{"formula": "InLaBaS4", "sg": "P21/m, no. 11", "xc": "DFT-HSE06", "electronic permittivity": 5.12, "refractive index": 2.26, "birefringence": 0.089, "reflectance below the gap": 0.150, "electronic polarisability [Å³ per formula unit]": 26.5}
{"formula": "CoMg2F6", "sg": "R3, no. 146", "xc": "r²SCAN+U and HSE06", "electronic permittivity": 1.99, "ionic permittivity": 2.79, "refractive index": 1.41, "birefringence": 0.019, "reflectance below the gap": 0.029, "electronic polarisability [Å³ per formula unit]": 6.40}